Q: What does r2SCAN meta-GGA give for cubic Hf2TcAl (Fm-3m, No. 225)?
A: The formation energy is -0.4 eV/atom.

Q: What does DFT (PBEsol) give for tetragonal Mn2CoAl3 (P4/mmm, No. 123) (+3% biaxial strain in the (001) plane, other dimensions held)?
A: The ⟨dNN⟩ is 2.548 Å, the shortest center-to-vertex distance in the Mn coordination polyhedron is 2.612 Å and the maximum first-shell Mn–neighbour separation r_max is 2.850 Å.

Q: What does r2SCAN + SOC give for triclinic Rb4SnGeSe6 (P1, No. 1)?
A: The energy separation of the spin-split valence bands is 7 meV and the spin splitting of the conduction band is 0.00 meV.

Q: What does r2SCAN meta-GGA give for hexagonal YPt2Al3 (P6/mmm, No. 191)?
A: The Y 4d PDOS per atom integrated over occupied states is 2.0, the EF-referenced center of mass of the occupied Y 4d partial DOS is -2.84 eV, the Pt 5d PDOS per atom integrated over occupied states is 9.0, the EF-referenced center of mass of the occupied Pt 5d partial DOS is -4.28 eV, the Al 3p PDOS per atom integrated over occupied states is 2.3 and the EF-referenced center of mass of the occupied Al 3p partial DOS is -3.90 eV.

Q: What does r2SCAN meta-GGA give for hexagonal SrAu5 (P6/mmm, No. 191)?
A: The temperature coefficient of resistivity at 300 K is 0.34 % per K, the ρ(77 K) is 3.6 μΩ cm, the lowest 8 nm nanowire resistivity among the three axes at 300 K is 16 μΩ cm, the current-weighted MFP at 300 K is 8.9 nm, the transport relaxation time τtr (Drude model, 300 K) is 8.2 fs and the Wiedemann–Franz electronic thermal conductivity at 300 K is 47 W/(m K).

Q: What does HSE06 hybrid DFT give for trigonal ZnHgTe2 (P3m1, No. 156) (+3% biaxial strain in the (11-20) plane, other dimensions held)?
A: The theoretical minimum vertical band gap is 0.415 eV, the strain energy per atom is 16.70 meV per atom and the average in-plane stress (σxx + σyy)/2 (tensile > 0) is 2.725 GPa.

Task: estimate the DFT (PBEsol) result for tetragonal Tl2HSI (P4mm, No. 99).
Answer: frequency of the lowest Γ-point optical mode (negative values denote imaginary frequencies) -126.9 cm^-1

Task: estimate the r2SCAN meta-GGA result for rhombohedral MgCr4S8 (R3m, No. 160).
Answer: chromium 3d density of states at the Fermi energy per eV per chromium atom 0.26 and sulfur 3p density of states at the Fermi energy per eV per sulfur atom 0.24

Q: What does r2SCAN+rVV10 give for non-crystalline In27.2Ga12.8O60 (remark: a learned potential made the glass; this method failed its lab check; its conductivities tend to be low)?
A: The diffuson thermal conductivity (Allen-Feldman) at 300 K is 0.762 W/(m K) and the heat diffusivity at 300 K is 0.306 mm²/s.

Task: estimate the r2SCAN meta-GGA result for AmCm(PO4)2 (I-4m2).
Answer: formation energy -3.1 eV/atom

Task: estimate the r2SCAN meta-GGA result for tetragonal YNiRhGe2 (I-4m2, No. 119).
Answer: total magnetic moment per atom 0.0 μB/atom

Task: estimate the r2SCAN meta-GGA result for β-PtO2 (110) (Pnnm, No. 58) (top layer O, then O and 2 Pt).
Answer: vacuum work function 7.0 eV

Q: What does r2SCAN with HSE06 band edges give for a phosphorus vacancy in tetragonal B2AsP (P-4m2, No. 115) (remark: further charges may be stable)?
A: The N_unpaired (q = 0) is 1, the N_unpaired (q = -1) is 0.00 and the N_unpaired (q = -2) is 1.

Task: estimate the r2SCAN meta-GGA result for orthorhombic Al2SnO4 (Ama2, No. 40).
Answer: centroid of the Al-projected phonon DOS 475 cm^-1, centroid of the Sn-projected phonon DOS 124 cm^-1 and centroid of the O-projected phonon DOS 469 cm^-1

Task: estimate the r2SCAN with HSE06 band edges result for aluminum on the germanium site in chalcopyrite BeGeAs2 (in the growth that favours it most).
Answer: charge-state 0 formation energy (EF at the VB maximum) 0.50 eV and charge-state -1 formation energy (EF at the VB maximum) 0.53 eV

Q: What does r2SCAN-L give for monoclinic Co2Pt5Ni3 (C2/m, No. 12) (remark: doubtful: it includes the strain energy of another functional's geometry)?
A: The formation energy is -0.1 eV/atom.